Calculated properties

Calculations on Al4Ca2Pt3Rh [P-4m2] with r2SCAN yield a mean Bader basin volume (Ca) of 13.4 Å³, a mean Bader basin volume (Rh) of 25.1 Å³, a mean Bader basin volume (Pt) of 34.4 Å³ and a mean Bader basin volume (Al) of 7.3 Å³.
Calculations on Te4Ti2Zr [C2/m] with r2SCAN+rVV10 yield a mean Bader basin volume (Zr) of 15.9 Å³, a mean Bader basin volume (Ti) of 12.0 Å³ and a mean Bader basin volume (Te) of 35.0 Å³.
Calculations on Fe6PdPt5 [Immm] with r2SCAN yield a mean Bader basin volume (Fe) of 10.2 Å³, a mean Bader basin volume (Pd) of 15.5 Å³ and a mean Bader basin volume (Pt) of 17.9 Å³.
With r2SCAN, we obtain for CaCu2P2 [P4/nmm] a mean Bader basin volume (Ca) of 12.8 Å³, a mean Bader basin volume (Cu) of 12.9 Å³ and a mean Bader basin volume (P) of 19.9 Å³.
With r2SCAN, we obtain for Ga2O7Sr4 [P21/c] a mean Bader basin volume (Sr) of 17.1 Å³, a mean Bader basin volume (Ga) of 9.0 Å³ and a mean Bader basin volume (O) of 16.2 Å³.
With r2SCAN+rVV10, we obtain for C22H28Br2N4O2PdS2 [P-1] a mean Bader basin volume (N) of 13.0 Å³, a mean Bader basin volume (H) of 6.1 Å³, a mean Bader basin volume (Pd) of 22.0 Å³, a mean Bader basin volume (C) of 9.4 Å³, a mean Bader basin volume (O) of 16.2 Å³ and a mean Bader basin volume (S) of 26.4 Å³.
Calculations on GaScZn [P-6m2] with r2SCAN yield a mean Bader basin volume (Sc) of 11.9 Å³, a mean Bader basin volume (Zn) of 18.7 Å³ and a mean Bader basin volume (Ga) of 21.1 Å³.
Calculations on ordered RbHg0.5Zn1.5F6 [P21/m] with r2SCAN yield a mean Bader basin volume (Rb) of 27.7 Å³, a mean Bader basin volume (Hg) of 15.7 Å³, a mean Bader basin volume (Zn) of 7.8 Å³ and a mean Bader basin volume (F) of 14.6 Å³.
With r2SCAN, we obtain for ordered ScHf0.75Zr0.25 [C2/m] a mean Bader basin volume (Sc) of 14.9 Å³, a mean Bader basin volume (Hf) of 32.5 Å³ and a mean Bader basin volume (Zr) of 28.5 Å³.
With r2SCAN+U, we obtain for K2NpO12W3 [R-3m] a mean Bader basin volume (K) of 23.5 Å³, a mean Bader basin volume (Np) of 16.6 Å³, a mean Bader basin volume (W) of 8.5 Å³ and a mean Bader basin volume (O) of 16.0 Å³.
Calculations on Li6MnSe4 [P63mc] with r2SCAN yield a mean Bader basin volume (Li) of 4.0 Å³, a mean Bader basin volume (Mn) of 14.0 Å³ and a mean Bader basin volume (Se) of 43.1 Å³.